Computed values

Calculations on triclinic Ni20Pt4Ge22BAs (space group #1) with r²SCAN yield a ρ of 9.19 g/cm³, an energy above the convex hull of competing phases of 43 meV/atom, a cohesion energy of 4.64 eV per atom and a density of states at the Fermi level of 0.30 per eV per atom. With HSE, we obtain for the (Li_Al + Ca_Al) complex in wurtzite AlN (space group #186) (remark: the host may rearrange around Ca_Al–Li_Al(+1)) a total magnetization for charge state q = +1 of 2 μ_B. With GGA-PBEsol, we obtain for orthorhombic CaAgSb (calcium silver antimonide) (space group #62) ((001) plane strained biaxially by +1.5%, remaining dimensions unchanged) an E_strained − E_unstrained of 3.771 meV/atom and a mean biaxial stress (tension positive) of 1.803 GPa. With GW (G0W0 from HSE06), we obtain for rhombohedral CaBi2GeO6 (space group #146) a threshold energy for strong absorption (10 per micrometer) of 4.559 eV, a reflectance (589 nm) of 15.18 %, a 589 nm refractive index of 2.277, a 589 nm extinction coefficient of 0.000, a 193 nm refractive index of 2.835 and a 193 nm extinction coefficient of 1.557. Calculations on cubic Rb2NaFeF6 (rubidium sodium iron fluoride) (space group #225) with r2SCAN+U yield a K/μ of 1.68, a longitudinal wave velocity of 4.62 km/s, a transverse sound velocity of 2.66 km/s, a Debye velocity of 2.95 km/s, a Debye temperature of 356 K and a κph,min of 0.91 W m⁻¹ K⁻¹. With r²SCAN, we obtain for rhombohedral Li2CaPbCl6 (lithium calcium lead chloride) (space group #146) (+1.5% axial strain in the [0001] direction) a calculated lowest direct band-gap energy E_dir of 4.601 eV. With HSE, we obtain for CsRb2Hg2Br7 (space group I4/mmm) a calculated band-gap energy of 0.78 eV. Calculations on rhombohedral Y2Zn2Te (yttrium zinc telluride) (space group #166) with r²SCAN yield a mean atomic volume of 24.2 Å³/atom.